{"compound": "Pt3Ag2", "space_group": "C2/m", "method": "r2SCAN", "unit cell volume [Å³]": 158.6, "number of formula units Z": 2}
{"compound": "tetragonal Ag1 Au7 Sb2 Sn2", "space_group": "I4/mmm", "method": "r2SCAN", "unit cell volume (24 atoms) [Å³]": 545.0}
{"compound": "rhombohedral Lu1 O3 Sc1", "space_group": "R-3c", "method": "PBE", "unit cell volume (hexagonal axes, Z = 6) [Å³]": 396.4, "volume per atom [Å³]": 13.21}
{"compound": "HgZnAsI", "space_group": "P3m1", "method": "PBE+D3(BJ)", "unit cell volume (4 atoms) [Å³]": 117.2, "volume per atom [Å³]": 29.30}
{"compound": "monoclinic Al2 In3 Te6 Y1", "space_group": "C2/m", "method": "PBEsol", "unit cell volume (24 atoms) [Å³]": 696.1, "volume per atom [Å³]": 29.01}
{"compound": "InAlO3", "space_group": "C2/m", "method": "MACE-MPA-0 (machine-learned potential)", "unit cell volume [Å³]": 243.7, "number of formula units Z": 4}
{"compound": "Bi2TeS2", "space_group": "P3m1", "method": "r2SCAN", "unit cell volume [Å³]": 151.6, "number of atoms in the cell": 5}
{"compound": "tetragonal In1 Ru3 V2", "space_group": "P4/mmm", "method": "HSE06", "unit cell volume [Å³]": 86.52, "number of formula units Z": 1, "volume per atom [Å³]": 14.42}
{"compound": "hexagonal Al1 B4 Mg6 Sc1", "space_group": "P-6m2", "method": "PBEsol", "unit cell volume [Å³]": 185.4, "number of formula units Z": 1, "volume per atom [Å³]": 15.45}
{"compound": "orthorhombic O6 Ti2 W1", "space_group": "Pmn2_1", "method": "r2SCAN+U", "unit cell volume [Å³]": 233.6, "number of atoms in the cell": 18}
{"compound": "Cd2HgZnTe4", "space_group": "Amm2", "method": "r2SCAN", "unit cell volume [Å³]": 536.8, "number of atoms in the cell": 16}
{"compound": "monoclinic Al3 B1 Ga1 N8 Sc3", "space_group": "Pm", "method": "PET-OMat-S (machine-learned potential)", "unit cell volume [Å³]": 187.5, "number of atoms in the cell": 16, "volume per atom [Å³]": 11.72}